Simulation summary

We ran PBE on trigonal Mn1 Re1 Sb2 Yb1 (space group P3m1, #156) and found that its volume of the conventional unit cell (Z = 1) is 115.4 Å³.
We ran r²SCAN on orthorhombic S4 Sn1 Yb2 (space group Cmmm, #65) and found that its volume of the conventional unit cell is 341.2 Å³ and its number of atoms in the cell is 14.
When ZrNbSiC (space group P63mc) is calculated with MACE-MPA-0 (machine-learned potential), the volume of the conventional unit cell is 120.0 Å³ and the number of formula units Z is 2.
When Ta3Nb5AlGaGe2 (space group P1) is calculated with PBEsol, the volume of the conventional unit cell is 199.9 Å³ and the number of atoms in the cell is 12.